When alpha-Co2P2O7 is calculated with r2SCAN+U, the shear modulus G is 56 GPa and the modulus of elasticity is 146 GPa.
We ran DFT (PBEsol) on tetragonal Nb4CrSi3 [No. 140] and found that its shear modulus G is 114 GPa and its modulus of elasticity is 290 GPa.